Calculated properties

Crystal	Space group	Method	Result
Ce$_{3}$Cu$_{3}$Sb$_{4}$	I$\bar{4}$3d	r²SCAN	largest sphere-integrated spin magnetic moment 1.00 Bohr magnetons; energy of the lowest competing magnetic order relative to the lowest altermagnetic order -2.5 meV per magnetic atom
Mn2ZrWO8	Cmmm	r2SCAN+U	largest sphere-integrated spin magnetic moment 3.36 Bohr magnetons
CsFeF$_{4}$	P4/nmm	r2SCAN+U	largest sphere-integrated spin magnetic moment 4.02 Bohr magnetons; energy of the lowest competing magnetic order relative to the lowest altermagnetic order -0.4 meV per magnetic atom
Mg$_{4}$CoIn	Immm	r²SCAN	largest sphere-integrated spin magnetic moment 1.40 Bohr magnetons
ordered ScIn$_{0.8}$Al$_{0.2}$	P4/mmm	r²SCAN	largest sphere-integrated spin magnetic moment 0.41 Bohr magnetons
TaMnPt$_{14}$	P4/mmm	r²SCAN	largest sphere-integrated spin magnetic moment 4.06 Bohr magnetons
K$_{2}$OsBr$_{4}$Cl$_{2}$	C2/m	r2SCAN+rVV10	largest sphere-integrated spin magnetic moment 1.17 Bohr magnetons